Simulation summary

crystal, symmetry, method, electronic heat capacity coefficient [mJ/(mol K²)]
NiAsSe, Pmn21, PBEsol+DMFT, 5.634